Simulation summary

At the the RPA on formation and cohesion (on r2SCAN's orbitals) level, Co1 Fe2 Sn1 in F-43m, #216 (remark: from ferromagnetic hcp Co and white Sn) shows a formation energy by the RPA of 0.042 eV per atom.
According to the RPA on formation and cohesion (on r2SCAN's orbitals), Ir2 Mn1 W1 in P4/mmm, #123 (remark: from α-Mn) has a formation energy by the RPA of -0.36 eV per atom.
According to the RPA on formation and cohesion (on r2SCAN's orbitals), In5 Pt3 in C2/m, #12 (remark: from fcc In) has a formation energy by the RPA of -0.54 eV per atom.
Measurements on SiO2 (amorphous) find a cohesive energy of 1851.5 kJ/mol (298 K, enthalpy of atomisation from thermochemical data). Measurements on SiO2 (α-quartz, P3121) find a formation enthalpy of -217 kcal/mol. According to the RPA on formation and cohesion (on r2SCAN's orbitals), seifertite (SiO2) has a formation energy by the RPA of -2.89 eV per atom and a cohesive energy by the RPA of 6.01 eV per atom.